crystal & symmetry & functional & result \\
\hline
orthorhombic Bi2OTe2 & #36 & DFT-r2SCAN & volume of the unit cell 596.3 Å³; number of atoms in the cell 20 \\
hexagonal Na2S & #186 & r²SCAN+rVV10 & volume of the unit cell 126.3 Å³; number of formula units Z 2 \\
monoclinic FePdNi4 & #12 & DFT-PBEsol & conventional cell volume (12 atoms) 135.6 Å³; volume per atom 11.30 Å³ \\
monoclinic Ga2Al4O9 & #12 & DFT-r2SCAN & unit-cell volume (60 atoms) 580.8 Å³ \\
Cs2CrF4 & P4/mmm & DFT-HSE06 & unit cell volume 179.8 Å³; number of atoms in the cell 7; volume per atom 25.69 Å³ \\
Co8RuGe8Te7 & P1 & DFT-r2SCAN & unit cell volume (24 atoms) 418.3 Å³ \\
PdSe2 & Pa-3 & DFT-r2SCAN & unit-cell volume (12 atoms) 242.6 Å³; volume per atom 20.22 Å³ \\
trigonal BaTiRuO6 & #163 & DFT-PBEsol & unit cell volume (Z = 2) 260.4 Å³ \\
orthorhombic URhSi2 & #62 & DFT-r2SCAN & unit cell volume (Z = 4) 277.6 Å³ \\
tetragonal KLiZnTe2 & #119 & DFT (LDA) & unit cell volume 258.9 Å³; number of atoms in the cell 10 \\
tetragonal Ta4VGe3 & #140 & DFT-r2SCAN & unit cell volume 507.2 Å³; number of formula units Z 4 \\
trigonal ScMg2Au3 & #164 & DFT-r2SCAN & volume of the conventional unit cell (Z = 2) 217.6 Å³ \\
cubic Y27GeN26 & #225 & DFT-HSE06 & volume of the conventional unit cell (Z = 4) 3218 Å³ \\
monoclinic Pt3VO8 & #10 & DFT-r2SCAN & unit cell volume (Z = 1) 126.7 Å³; volume per atom 10.56 Å³ \\
tetragonal Cd4HgTe5 & #119 & Stillinger-Weber (force field) & unit cell volume 678.5 Å³; number of formula units Z 2 \\
InAl2As2Sb & I-4m2 & rSCAN & volume of the conventional unit cell (12 atoms) 320.5 Å³ \\
orthorhombic Sn2O & #72 & DFT-r2SCAN & unit-cell volume 243.8 Å³; number of formula units Z 4 \\
Ca3ScPt4 & P4/mmm & DFT-PBEsol & cell volume V (8 atoms) 155.9 Å³ \\
rhombohedral BaSrPtSi & #160 & r²SCAN+rVV10 & unit-cell volume (hexagonal axes) 408.5 Å³; number of formula units Z 3; volume per atom 34.04 Å³ \\
SiC & C2/m & GFN1-xTB (tight binding) & unit cell volume (Z = 16) 369.1 Å³; volume per atom 11.53 Å³ \\
orthorhombic RbNaMnF5 & #47 & DFT-HSE06 & cell volume V 138.9 Å³; number of formula units Z 1; volume per atom 17.37 Å³ \\
monoclinic NiHfON & #11 & DFT-r2SCAN & conventional cell volume 83.76 Å³; number of atoms in the cell 8 \\
orthorhombic Mo2AsN & #25 & MACE-MPA-0 (machine-learned potential) & cell volume 157.7 Å³; number of formula units Z 3 \\
monoclinic ordered Ba0.5Sr0.5Sb2O6 & #10 & DFT-PBEsol & volume of the unit cell 274.6 Å³; number of atoms in the cell 18 \\
monoclinic Ag(NO3)2 & #15 & r²SCAN+rVV10 & unit cell volume 488.2 Å³; number of formula units Z 4 \\
TlAuTe3 & C2/c & r²SCAN+rVV10 & volume of the conventional unit cell (20 atoms) 644.6 Å³ \\
tetragonal CaMg2Sn2 & #139 & DFT-r2SCAN & unit cell volume (10 atoms) 269.2 Å³ \\
cubic LaYInZn & #216 & AM05 & cell volume V (16 atoms) 414.6 Å³ \\
trigonal Pt3Ag2 & #164 & DFT-HSE06 & cell volume V (5 atoms) 79.31 Å³ \\
orthorhombic K2AuBi & #63 & DFT-HSE06 & unit cell volume (16 atoms) 577.6 Å³; volume per atom 36.10 Å³ \\
tetragonal MnCo5P & #123 & DFT-PBEsol & conventional cell volume 73.64 Å³; number of formula units Z 1 \\
orthorhombic CoGe & #62 & DFT-HSE06 & volume of the conventional unit cell (8 atoms) 100.4 Å³ \\